DFT results

crystal	symmetry	functional	volume of the unit cell [Å³]	number of atoms in the cell	volume per atom [Å³]
Hg$_2$ZnTe$_3$	Imm2	PBEsol+D3	368.2	12	30.68